Computed values

With DFT-r2SCAN, we obtain for ScTiCo4 in F-43m an ω_p of 3.71 eV, a root-mean-square Fermi velocity of 2.78 ×10⁵ m/s, a λ × ρ_0 of 11.3 ×10⁻¹⁶ Ω m² and a spin polarization of the current of 39 %.

With r2SCAN + SOC, we obtain for monoclinic As2TeSe2 in C2/m (remark: The undoped crystal's own electrons and holes change the coefficient by 10 μV/K or more up to 10¹⁸ per cm³ at 600 K and up to 10¹⁹ at 900 K, and the second set's often at heavier doping and lower temperature too. Those values, of which some even have their sign reversed, hang on the gap, and on giving electrons and holes the same relaxation time. r2SCAN usually makes a gap too narrow. HSE06 gives these bands a gap of 0.91 eV) a thermoelectric power of the undoped crystal at 600 K of -371 μV K⁻¹ and a thermoelectric power of the undoped crystal at 900 K of -278 μV K⁻¹.